Calculated properties

At the r2SCAN+U+rVV10 level, NH4Ti(C2O4)2·2H2O (P6_422, #181) shows a calculated minimum vertical gap between the valence and conduction bands of 1.89 eV.
At the DFT-PBEsol level, InAu2Sb (R-3m) (+2.4% uniaxial strain along [1-100]) shows a lowest q = 0 optical phonon frequency ν_opt (minus sign if imaginary) of 73.87 cm⁻¹.
According to PET-MAD-S 1.6 (machine-learned potential), W2PtPd3 (Pmm2) has a bulk modulus B of 241 GPa.
According to DFT (r2SCAN), Zr4CNS2 (P-3m1) has a formation energy of -1.69 eV/atom.
According to r2SCAN+rVV10, a-As5Te80Se15 (remark: a learned potential made the glass) has a harmonic specific heat at 100 K of 0.178 J g⁻¹ K⁻¹, a harmonic specific heat at 150 K of 0.195 J g⁻¹ K⁻¹, a harmonic specific heat at 200 K of 0.202 J g⁻¹ K⁻¹, a harmonic specific heat at 250 K of 0.205 J g⁻¹ K⁻¹, a harmonic specific heat at 300 K of 0.207 J g⁻¹ K⁻¹ and a harmonic specific heat at 400 K of 0.209 J g⁻¹ K⁻¹.
At the r2SCAN + spin-orbit coupling level, Cu2MnSe4 (Imma) shows an orbital moment per Mn atom (M ∥ a) of 0.020 μ_B.
At the DFT (r2SCAN) level, LaAuGa2 (Cmcm, #63) shows a minimum Ga–Ga interatomic distance of 2.61 Å, a shortest Au–Ga bond length of 2.81 Å and a shortest La–Ga bond length of 3.13 Å.
According to DFT (r2SCAN), CrNiRuRh (Pmmm, #47) has a bulk modulus B of 196 GPa.